Mg2NbN3 [C2/c] was studied in r2SCAN meta-GGA, where its volume of the unit cell equals 248.2 Å³ and its number of formula units Z equals 4. Within PET-MAD-S 1.6 (machine-learned potential), NaSrHgBi [F-43m] is found to have a volume of the unit cell (Z = 4) of 500.1 Å³. germanium-I was studied in MACE-MPA-0 (machine-learned potential), where its volume of the unit cell equals 187.1 Å³, its number of atoms in the cell equals 8 and its volume per atom equals 23.38 Å³. GeSnO3 [R-3] was studied in PET-OMat-S (machine-learned potential), where its volume of the unit cell (hexagonal axes) equals 484.0 Å³, its number of atoms in the cell equals 30 and its volume per atom equals 16.13 Å³. Within r2SCAN meta-GGA, sodium titanium disulfide [P-3m1] is found to have a volume of the unit cell (Z = 1) of 72.43 Å³. Within rev-vdW-DF2, WMoP2I2 [Pmc21] is found to have a volume of the unit cell of 265.7 Å³, a number of atoms in the cell of 12 and a volume per atom of 22.14 Å³. Y6In3O2 [I4/mmm] was studied in r2SCAN meta-GGA, where its volume of the unit cell equals 541.4 Å³ and its number of formula units Z equals 2. Ba5Zr4O12 [I4/mmm] was studied in r2SCAN meta-GGA, where its volume of the unit cell (42 atoms) equals 680.8 Å³. Within r2SCAN meta-GGA, BaCu4As2 [Cmmm] is found to have a volume of the unit cell of 258.4 Å³ and a number of atoms in the cell of 14. Within r2SCAN meta-GGA, SrMg2MoN4 [Pmn21] is found to have a volume of the unit cell (Z = 2) of 233.9 Å³ and a volume per atom of 14.62 Å³. Within GGA-PBEsol, ScMnRuSi2 [I-4m2] (remark: doubtful: it relaxed to a cell whose proportions differ from the given one's by over 8%) is found to have a volume of the unit cell (10 atoms) of 149.4 Å³. KGaGe [P63/mmc] was studied in r2SCAN+rVV10, where its volume of the unit cell (Z = 2) equals 164.2 Å³.